Calculated properties

| compound | symmetry | system | functional | remark | result |
|---|---|---|---|---|---|
| cubic YScIrZn | F-43m | - | PBEsol | - | C44 34.38 GPa; directionally averaged bare plasma frequency 4.951 eV; direction-averaged ρλ 11.33 10⁻¹⁶ Ω m²; polycrystalline Poisson's ratio ν (Hill average) 0.366; speed of sound (longitudinal, polycrystalline) 4.277 km/s; transverse wave speed cT in a polycrystalline solid 1.967 km/s |
| Rb4Mg3H10 | Cmce | Li on Mg's site, site 4a at 0 0 0 | r²SCAN with HSE06 band edges | - | (1+/1-) CTL above the VBM 2.09 eV; (1+/1-) CTL below the CBM 2.38 eV |
| CaLaTeSe | R3m | - | PET-OMat-S (machine-learned potential) | without LO-TO splitting | highest Γ-point phonon frequency 176 cm^-1 |
| orthorhombic Gd₃BiO₄Cl₄ | Amm2 | - | r2SCAN | - | net magnetization 0.38 T |
| orthorhombic Hf₆CuC₄ | Cmcm | - | r2SCAN | - | average Bader volume per Hf atom 13.1 Å3; average Bader volume per Cu atom 21.8 Å3; average Bader volume per C atom 14.2 Å3 |
| orthorhombic Rb₂PdCl₃I | Amm2 | - | PBE0 | - | calculated gap between the highest occupied and lowest unoccupied levels 3.032 eV |
| monoclinic Al₃F₁₁ | P2₁/c | - | r2SCAN | - | self-trapped hole (STH) binding energy 0.92 eV; hole polaron level above the VBM 1.98 eV |
| orthorhombic Mn₃B | Cmcm | (010) slab, Mn termination above 2 Mn | r2SCAN | - | surface energy σ 1.93 J/m2 |